Calculated properties

r²SCAN gives tetragonal LuBi2O4I (space group P4/mmm) a calculated density of 8.95 g cm⁻³, an energy relative to competing phases of -30 meV/atom and a cohesive energy per atom of 4.75 eV per atom.
PBEsol+DMFT gives CoPd4Zn (space group P4/mmm) (at 6 GPa) a largest lasting magnetic moment of any d shell in the paramagnetic regime of 1.862 Bohr magnetons and a maximum equal-time d-shell moment of 1.975 Bohr magnetons.